Simulation summary

compound & symmetry & case & method & Sommerfeld coefficient γ [mJ/(mol K²)] & experiment \\
\hline
Ta$_2$CrMn$_2$Fe & C2/m & - & PBEsol+DMFT & 59.496 & - \\
NiI3 & R-3 & - & PBEsol+DMFT & 24.760 & - \\
Mg3HfTi2Ag6 & Cmmm & on the lattice of Mg3HfTi2Pd6 & PBEsol+DMFT & 45.67 & - \\
Mg$_4$Rh$_2$Ag$_3$ & P$\bar{3}$m1 & (10$\bar{1}$0) surface plane, 7.7 Å film & PBEsol+DMFT & 8.415 & - \\
ordered HfV$_2$As$_{0.5}$P$_{0.5}$ & C2/m & 2 + 2 superlattice & PBEsol+DMFT & 6.488 & - \\
Ti$_3$VTe$_8$ & R$\bar{3}$m & 2D form, 1 layer & PBEsol+DMFT & 44.35 & - \\
face-centered cubic palladium (Pd) & - & +1.2% uniaxial strain along [110] & PBEsol+DMFT & 6.740 & unstrained Pd (Fm-3m): Sommerfeld coefficient 9.48 mJ/(mol K²) \\
RuCoSi & P4/nmm & - & PBEsol+DMFT & 13.923 & - \\